According to HSE06 + SOC, hole-type charge carriers in kalsilite (AlKSiO4) (P63, hexagonal) has a Seebeck coefficient S at T = 900 K and doping concentration 1e+18 cm⁻³ of 829 uV/K, a Seebeck coefficient S at T = 900 K and doping concentration 1e+19 cm⁻³ of 630 uV/K, a Seebeck coefficient S at T = 900 K and doping concentration 1e+20 cm⁻³ of 432 uV/K and a Seebeck coefficient S at T = 900 K and doping concentration 1e+21 cm⁻³ of 234 uV/K.
According to r2SCAN + SOC, hole-type charge carriers in Fe2P-type Pt2Ge (P-62m, hexagonal) (remark: The undoped crystal's own electrons and holes change the coefficient by 10 μV/K or more up to 10²¹ per cm³ at 300 K, up to 10²¹ at 600 K and up to 10²¹ at 900 K, and the second set's often at heavier doping and lower temperature too. Those values hang on the overlap, and on giving electrons and holes the same relaxation time. HSE06 gives these bands no gap) has a Seebeck coefficient S at T = 900 K and doping concentration 1e+18 cm⁻³ of 8 uV/K, a Seebeck coefficient S at T = 900 K and doping concentration 1e+19 cm⁻³ of 8 uV/K, a Seebeck coefficient S at T = 900 K and doping concentration 1e+20 cm⁻³ of 8 uV/K and a Seebeck coefficient S at T = 900 K and doping concentration 1e+21 cm⁻³ of 8 uV/K.